DFT results

According to r²SCAN+U+rVV10, RbScTiBr6 (space group C2/c, no. 15) has an effective valence band density of states (300 K) of 7e+20 cm⁻³, an E(VB) − E(VB−1) in the spin channel of the valence-band maximum of 0.00 eV and a separation of the valence-band edges of the two spin channels of 2.37 eV. At the r2SCAN level, BaCe2CuS5 (space group I4/mcm, no. 140) shows an effective valence band density of states (300 K) of 2e+21 cm⁻³, an E(VB) − E(VB−1) in the spin channel of the valence-band maximum of 0.00 eV and a separation of the valence-band edges of the two spin channels of 0.04 eV. At the r²SCAN+U level, SrMo3O6(PO4)2 (space group P21/m, no. 11) shows an effective valence band density of states (300 K) of 4e+20 cm⁻³, an E(VB) − E(VB−1) in the spin channel of the valence-band maximum of 0.00 eV and a separation of the valence-band edges of the two spin channels of 0.17 eV. According to r2SCAN, SnNbF6 (space group C2/m, no. 12) has an effective valence band density of states (300 K) of 8.2e+20 cm⁻³, an E(VB) − E(VB−1) in the spin channel of the valence-band maximum of 2.74 eV and a separation of the valence-band edges of the two spin channels of 2.78 eV. According to r²SCAN+U+rVV10, FrMoBr6 (space group C2/c, no. 15) has an effective valence band density of states (300 K) of 5.4e+19 cm⁻³, an E(VB) − E(VB−1) in the spin channel of the valence-band maximum of 0.07 eV and a separation of the valence-band edges of the two spin channels of 0.27 eV. At the r²SCAN+U+rVV10 level, CsK2VCl6 (space group R3) shows an effective valence band density of states (300 K) of 1.5e+21 cm⁻³, an E(VB) − E(VB−1) in the spin channel of the valence-band maximum of 0.00 eV and a separation of the valence-band edges of the two spin channels of 0.90 eV. At the r²SCAN+rVV10 level, C2H6BaN4O5 (space group P21/c, no. 14) shows an effective valence band density of states (300 K) of 2.1e+21 cm⁻³ and an energy spacing of the two uppermost valence bands of 0.00 eV. At the r²SCAN+U+rVV10 level, Mn(SO4)(OH)·2H2O (space group P21/c, no. 14) shows an effective valence band density of states (300 K) of 4.8e+20 cm⁻³, an E(VB) − E(VB−1) in the spin channel of the valence-band maximum of 0.00 eV and a separation of the valence-band edges of the two spin channels of 0.87 eV. According to r2SCAN, Ag3Fe(CN)6 (space group P-31m, no. 162) has an effective valence band density of states (300 K) of 2.6e+20 cm⁻³, an E(VB) − E(VB−1) in the spin channel of the valence-band maximum of 0.00 eV and a separation of the valence-band edges of the two spin channels of 0.07 eV. According to r²SCAN+U, RbCrF6 (space group R-3, no. 148) has an effective valence band density of states (300 K) of 1.1e+21 cm⁻³, an E(VB) − E(VB−1) in the spin channel of the valence-band maximum of 1.35 eV and a separation of the valence-band edges of the two spin channels of 1.42 eV. At the r²SCAN+U level, Mg9V10O24 (space group P-1) shows an effective valence band density of states (300 K) of 4.8e+20 cm⁻³, an E(VB) − E(VB−1) in the spin channel of the valence-band maximum of 0.40 eV and a separation of the valence-band edges of the two spin channels of 0.59 eV. At the r2SCAN level, MgPuO4 (space group P21/c, no. 14) shows an effective valence band density of states (300 K) of 1.3e+20 cm⁻³, an E(VB) − E(VB−1) in the spin channel of the valence-band maximum of 0.06 eV and a separation of the valence-band edges of the two spin channels of 0.89 eV. At the r²SCAN+U+rVV10 level, NaTl2TiBr6 (space group P-1, no. 2) shows an effective valence band density of states (300 K) of 1.8e+20 cm⁻³, an E(VB) − E(VB−1) in the spin channel of the valence-band maximum of 0.86 eV and a separation of the valence-band edges of the two spin channels of 0.90 eV. At the r²SCAN+U level, RbBiCoF6 (space group P3) shows an effective valence band density of states (300 K) of 7.4e+20 cm⁻³, an E(VB) − E(VB−1) in the spin channel of the valence-band maximum of 0.04 eV and a separation of the valence-band edges of the two spin channels of 0.83 eV. According to r²SCAN+U, CaCrP4O12 (space group C2/c) has an effective valence band density of states (300 K) of 3.7e+20 cm⁻³ and an E(VB) − E(VB−1) in the spin channel of the valence-band maximum of 0.00 eV.